First-principles data

Compound; Space group; Method; Electronic permittivity by r2SCAN
Bi2O3; I-43d, #220; r2SCAN; 4.06
MgSb4Se7; P-3m1, #164; r2SCAN; 17.13